{"formula": "YIr3P", "sg": "I4mm", "xc": "r2SCAN", "principal EFG component Vzz at the Y site [×10²¹ V/m²]": 3.96, "Y quadrupolar asymmetry parameter ηQ": 0.00, "principal EFG component Vzz at the P site [×10²¹ V/m²]": -4.19, "P quadrupolar asymmetry parameter ηQ": 0.00}
{"formula": "FrHBrCl", "sg": "Pm, #6", "xc": "r²SCAN+rVV10", "principal EFG component Vzz at the Fr site [×10²¹ V/m²]": 9.14, "Fr quadrupolar asymmetry parameter ηQ": 0.37, "principal EFG component Vzz at the H site [×10²¹ V/m²]": 0.91, "H quadrupolar asymmetry parameter ηQ": 0.01, "modulus of the hydrogen nuclear quadrupole coupling e²Qq/h [MHz]": 0.063, "frequency of the uppermost H NQR line [MHz]": 0.047}
{"formula": "Ca2Ir3ZnAl4", "sg": "P-4m2, #115", "xc": "r2SCAN", "principal EFG component Vzz at the Ca site [×10²¹ V/m²]": 2.02, "Ca quadrupolar asymmetry parameter ηQ": 0.27, "modulus of the calcium nuclear quadrupole coupling e²Qq/h [MHz]": 1.99, "frequency of the uppermost Ca NQR line [MHz]": 0.423, "principal EFG component Vzz at the Zn site [×10²¹ V/m²]": 4.51, "Zn quadrupolar asymmetry parameter ηQ": 0.00}
{"formula": "RbAgPaSe3", "sg": "Cmcm, #63", "xc": "r²SCAN+rVV10", "principal EFG component Vzz at the Rb site [×10²¹ V/m²]": 1.48, "Rb quadrupolar asymmetry parameter ηQ": 0.12, "modulus of the rubidium nuclear quadrupole coupling e²Qq/h [MHz]": 4.78, "frequency of the uppermost Rb NQR line [MHz]": 2.40, "principal EFG component Vzz at the Ag site [×10²¹ V/m²]": -2.89, "Ag quadrupolar asymmetry parameter ηQ": 0.22}
{"formula": "SrV2O2F8", "sg": "C2/m, #12", "xc": "r²SCAN+rVV10", "principal EFG component Vzz at the Sr site [×10²¹ V/m²]": 3.84, "Sr quadrupolar asymmetry parameter ηQ": 0.31, "modulus of the strontium nuclear quadrupole coupling e²Qq/h [MHz]": 28.3, "frequency of the uppermost Sr NQR line [MHz]": 4.68, "principal EFG component Vzz at the V site [×10²¹ V/m²]": 1.51, "V quadrupolar asymmetry parameter ηQ": 0.79}
{"formula": "BaSr8In2", "sg": "C2/m, #12", "xc": "r2SCAN", "principal EFG component Vzz at the In site [×10²¹ V/m²]": -10.6, "In quadrupolar asymmetry parameter ηQ": 0.78, "modulus of the indium nuclear quadrupole coupling e²Qq/h [MHz]": 198, "frequency of the uppermost In NQR line [MHz]": 31.3}
{"formula": "Sr2MnV2O8(OH)", "sg": "P21, #4", "xc": "r²SCAN+U", "principal EFG component Vzz at the Mn site [×10²¹ V/m²]": -4.09, "Mn quadrupolar asymmetry parameter ηQ": 0.26, "modulus of the manganese nuclear quadrupole coupling e²Qq/h [MHz]": 32.6, "frequency of the uppermost Mn NQR line [MHz]": 9.66, "principal EFG component Vzz at the H site [×10²¹ V/m²]": 2.43, "H quadrupolar asymmetry parameter ηQ": 0.04}
{"formula": "Zr4Ni2N", "sg": "Fd-3m, #227", "xc": "r2SCAN", "principal EFG component Vzz at the Ni site [×10²¹ V/m²]": 3.41, "Ni quadrupolar asymmetry parameter ηQ": 0.00, "modulus of the nickel nuclear quadrupole coupling e²Qq/h [MHz]": 13.4, "frequency of the uppermost Ni NQR line [MHz]": 6.68, "principal EFG component Vzz at the N site [×10²¹ V/m²]": 0.45, "N quadrupolar asymmetry parameter ηQ": 0.00}